{"compound": "calcium copper aluminum silicide (CaCuAlSi2)", "space_group": "I-4m2, No. 119", "method": "r2SCAN meta-GGA", "unscreened Drude plasma energy [eV]": 3.64, "unscreened plasma energy (minimum over polarisation directions) [eV]": 3.36, "energy of the lowest plasmon mode [eV]": 15.38, "opaque-surface solar absorptance α_sol [%]": 51, "visible light transmittance of a 10 nm film [%]": 21, "width of the hyperbolic region [eV]": 0.00}
{"compound": "strontium scandium zirconium arsenide (Sr2ScZrAs4)", "space_group": "P2/m, No. 10", "method": "r²SCAN+rVV10", "unscreened Drude plasma energy [eV]": 2.90, "unscreened plasma energy (minimum over polarisation directions) [eV]": 2.23, "energy of the lowest plasmon mode [eV]": 15.43, "opaque-surface solar absorptance α_sol [%]": 61, "visible light transmittance of a 10 nm film [%]": 43, "width of the hyperbolic region [eV]": 0.00}
{"compound": "Zr-Ni-Al compound Zr2NiAl2", "space_group": "C2/c, No. 15", "method": "r2SCAN meta-GGA", "unscreened Drude plasma energy [eV]": 2.72, "unscreened plasma energy (minimum over polarisation directions) [eV]": 2.04, "energy of the lowest plasmon mode [eV]": 16.18, "opaque-surface solar absorptance α_sol [%]": 45, "visible light transmittance of a 10 nm film [%]": 31, "width of the hyperbolic region [eV]": 0.00}
{"compound": "Ca-Sc-Ag-Au compound CaScAgAu", "space_group": "P4mm, No. 99", "method": "r2SCAN meta-GGA", "unscreened Drude plasma energy [eV]": 4.98, "unscreened plasma energy (minimum over polarisation directions) [eV]": 4.48, "energy of the lowest plasmon mode [eV]": 11.01, "localized surface plasmon resonance quality factor −ε1/ε2 at 633 nm": 0.65, "opaque-surface solar absorptance α_sol [%]": 37, "visible light transmittance of a 10 nm film [%]": 49}
{"compound": "Y2W2Ge2C", "space_group": "C2/m, No. 12", "method": "r2SCAN meta-GGA", "unscreened Drude plasma energy [eV]": 3.02, "unscreened plasma energy (minimum over polarisation directions) [eV]": 2.81, "energy of the lowest plasmon mode [eV]": 18.04, "opaque-surface solar absorptance α_sol [%]": 51, "visible light transmittance of a 10 nm film [%]": 27, "width of the hyperbolic region [eV]": 0.00}
{"compound": "SrCaAl2", "space_group": "Cmcm", "method": "r2SCAN meta-GGA", "unscreened Drude plasma energy [eV]": 2.37, "unscreened plasma energy (minimum over polarisation directions) [eV]": 1.90, "energy of the lowest plasmon mode [eV]": 10.29, "localized surface plasmon resonance quality factor −ε1/ε2 at 633 nm": 0.53, "opaque-surface solar absorptance α_sol [%]": 45, "visible light transmittance of a 10 nm film [%]": 38}
{"compound": "Ba-Mg-Sn compound Ba2MgSn6", "space_group": "P-3m1, No. 164", "method": "r2SCAN meta-GGA", "unscreened Drude plasma energy [eV]": 4.44, "unscreened plasma energy (minimum over polarisation directions) [eV]": 2.54, "energy of the lowest plasmon mode [eV]": 11.38, "localized surface plasmon resonance quality factor −ε1/ε2 at 633 nm": 0.04, "opaque-surface solar absorptance α_sol [%]": 38, "visible light transmittance of a 10 nm film [%]": 22}
{"compound": "Mg-Cu-Ag-Al compound MgCuAgAl", "space_group": "F-43m, No. 216", "method": "r2SCAN meta-GGA", "unscreened Drude plasma energy [eV]": 7.64, "energy of the lowest plasmon mode [eV]": 13.85, "opaque-surface solar absorptance α_sol [%]": 30, "visible light transmittance of a 10 nm film [%]": 12, "interband ε2 averaged over 800–2500 nm": 8.8}
{"compound": "Ca-Au compound Ca5Au3", "space_group": "I4/mcm, No. 140", "method": "r2SCAN meta-GGA", "unscreened Drude plasma energy [eV]": 3.03, "unscreened plasma energy (minimum over polarisation directions) [eV]": 2.90, "localized surface plasmon resonance quality factor −ε1/ε2 at 633 nm": 1.1, "opaque-surface solar absorptance α_sol [%]": 30, "visible light transmittance of a 10 nm film [%]": 44, "interband ε2 averaged over 800–2500 nm": 37}
{"compound": "platinum indium antimonide (Pt2InSb)", "space_group": "P-6m2, No. 187", "method": "r2SCAN meta-GGA", "unscreened Drude plasma energy [eV]": 6.61, "unscreened plasma energy (minimum over polarisation directions) [eV]": 4.58, "energy of the lowest plasmon mode [eV]": 14.61, "localized surface plasmon resonance quality factor −ε1/ε2 at 633 nm": 0.47, "opaque-surface solar absorptance α_sol [%]": 38}
{"compound": "yttrium antimonide (YSb3)", "space_group": "Pmm2, No. 25", "method": "r²SCAN+rVV10", "unscreened Drude plasma energy [eV]": 1.89, "unscreened plasma energy (minimum over polarisation directions) [eV]": 0.72, "energy of the lowest plasmon mode [eV]": 14.90, "opaque-surface solar absorptance α_sol [%]": 41, "visible light transmittance of a 10 nm film [%]": 16, "width of the hyperbolic region [eV]": 0.14}
{"compound": "La2Ni4Ga3Sn", "space_group": "P-4m2", "method": "r2SCAN meta-GGA", "unscreened Drude plasma energy [eV]": 3.95, "unscreened plasma energy (minimum over polarisation directions) [eV]": 2.86, "energy of the lowest plasmon mode [eV]": 13.29, "localized surface plasmon resonance quality factor −ε1/ε2 at 633 nm": 0.40, "opaque-surface solar absorptance α_sol [%]": 39, "visible light transmittance of a 10 nm film [%]": 33}
{"compound": "Ba-Ag-In compound BaAg4In", "space_group": "F-43m, No. 216", "method": "r2SCAN meta-GGA", "unscreened Drude plasma energy [eV]": 4.46, "energy of the lowest plasmon mode [eV]": 8.98, "localized surface plasmon resonance quality factor −ε1/ε2 at 633 nm": 0.38, "opaque-surface solar absorptance α_sol [%]": 36, "visible light transmittance of a 10 nm film [%]": 23, "interband ε2 averaged over 800–2500 nm": 35}
{"compound": "ZrPt9Sb2", "space_group": "P4/mmm", "method": "r2SCAN meta-GGA", "unscreened Drude plasma energy [eV]": 2.94, "unscreened plasma energy (minimum over polarisation directions) [eV]": 2.33, "energy of the lowest plasmon mode [eV]": 13.23, "opaque-surface solar absorptance α_sol [%]": 42, "visible light transmittance of a 10 nm film [%]": 12, "width of the hyperbolic region [eV]": 0.00}
{"compound": "barium nickel arsenide (BaNi3As3)", "space_group": "Pm-3n, No. 223", "method": "r2SCAN meta-GGA", "unscreened Drude plasma energy [eV]": 3.83, "energy of the lowest plasmon mode [eV]": 3.03, "spectral width of the transmission window above the plasmon [eV]": 0.00, "localized surface plasmon resonance quality factor −ε1/ε2 at 633 nm": 1.1, "opaque-surface solar absorptance α_sol [%]": 34, "visible light transmittance of a 10 nm film [%]": 43}
{"compound": "Ti-Pt-Zn compound TiPt12Zn3", "space_group": "P4/mmm, No. 123", "method": "r2SCAN meta-GGA", "unscreened Drude plasma energy [eV]": 4.65, "unscreened plasma energy (minimum over polarisation directions) [eV]": 3.74, "localized surface plasmon resonance quality factor −ε1/ε2 at 633 nm": 0.16, "opaque-surface solar absorptance α_sol [%]": 34, "visible light transmittance of a 10 nm film [%]": 13, "width of the hyperbolic region [eV]": 0.00}
{"compound": "hexagonal tungsten monocarbide", "method": "r2SCAN meta-GGA", "unscreened Drude plasma energy [eV]": 3.14, "opaque-surface solar absorptance α_sol [%]": 57, "visible light transmittance of a 10 nm film [%]": 27, "width of the hyperbolic region [eV]": 0.00, "interband ε2 averaged over 800–2500 nm": 5.7}
{"compound": "calcium zinc germanide (Ca2Zn3Ge)", "space_group": "Fmmm, No. 69", "method": "r2SCAN meta-GGA", "unscreened Drude plasma energy [eV]": 3.30, "unscreened plasma energy (minimum over polarisation directions) [eV]": 3.08, "energy of the lowest plasmon mode [eV]": 12.66, "localized surface plasmon resonance quality factor −ε1/ε2 at 633 nm": 0.22, "opaque-surface solar absorptance α_sol [%]": 41, "visible light transmittance of a 10 nm film [%]": 27}
{"compound": "CaPd6Sn6", "space_group": "Immm", "method": "r2SCAN meta-GGA", "unscreened Drude plasma energy [eV]": 3.52, "unscreened plasma energy (minimum over polarisation directions) [eV]": 2.52, "energy of the lowest plasmon mode [eV]": 14.20, "localized surface plasmon resonance quality factor −ε1/ε2 at 633 nm": 0.09, "opaque-surface solar absorptance α_sol [%]": 40, "visible light transmittance of a 10 nm film [%]": 22}
{"compound": "Hf-Ti-Ga compound HfTi2Ga", "space_group": "P4/mmm, No. 123", "method": "r2SCAN meta-GGA", "unscreened Drude plasma energy [eV]": 3.01, "unscreened plasma energy (minimum over polarisation directions) [eV]": 2.77, "energy of the lowest plasmon mode [eV]": 17.48, "localized surface plasmon resonance quality factor −ε1/ε2 at 633 nm": 0.15, "opaque-surface solar absorptance α_sol [%]": 40, "visible light transmittance of a 10 nm film [%]": 20}
{"compound": "CoNi2Ir", "space_group": "P2/m", "method": "r2SCAN meta-GGA", "unscreened Drude plasma energy [eV]": 6.28, "unscreened plasma energy (minimum over polarisation directions) [eV]": 5.47, "energy of the lowest plasmon mode [eV]": 16.49, "localized surface plasmon resonance quality factor −ε1/ε2 at 633 nm": 0.48, "opaque-surface solar absorptance α_sol [%]": 27, "visible light transmittance of a 10 nm film [%]": 15}
{"compound": "Ca-Ag-Bi compound Ca3Ag8Bi", "space_group": "R3m, No. 160", "method": "r2SCAN meta-GGA", "unscreened Drude plasma energy [eV]": 2.97, "unscreened plasma energy (minimum over polarisation directions) [eV]": 2.62, "energy of the lowest plasmon mode [eV]": 9.13, "localized surface plasmon resonance quality factor −ε1/ε2 at 633 nm": 0.69, "opaque-surface solar absorptance α_sol [%]": 33, "visible light transmittance of a 10 nm film [%]": 32}
{"compound": "CsCl-type CoSi", "space_group": "Pm-3m", "method": "r2SCAN meta-GGA", "unscreened Drude plasma energy [eV]": 4.90, "energy of the lowest plasmon mode [eV]": 23.62, "opaque-surface solar absorptance α_sol [%]": 48, "visible light transmittance of a 10 nm film [%]": 27, "interband ε2 averaged over 800–2500 nm": 17}
{"compound": "V-Ru-In compound V4Ru5In", "space_group": "P4/mmm, No. 123", "method": "r2SCAN meta-GGA", "unscreened Drude plasma energy [eV]": 3.31, "unscreened plasma energy (minimum over polarisation directions) [eV]": 1.42, "energy of the lowest plasmon mode [eV]": 11.99, "opaque-surface solar absorptance α_sol [%]": 38, "visible light transmittance of a 10 nm film [%]": 11, "width of the hyperbolic region [eV]": 0.00}